Cu8Sn (space group I4/mmm) was studied in r2SCAN, where its volume of the unit cell equals 226.4 Å³ and its number of formula units Z equals 2.
Pt11ZrS24 (space group R-3) was studied in r²SCAN+rVV10, where its volume of the unit cell (hexagonal axes) equals 2097 Å³ and its number of atoms in the cell equals 108.
Na2CrPuSe4 (space group P2/m) was studied in r2SCAN, where its unit cell volume equals 191.5 Å³ and its number of atoms in the cell equals 8.
Al2Ga4SbPAs4 (space group Cm) was studied in r²SCAN+rVV10, where its unit cell volume (Z = 2) equals 554.9 Å³.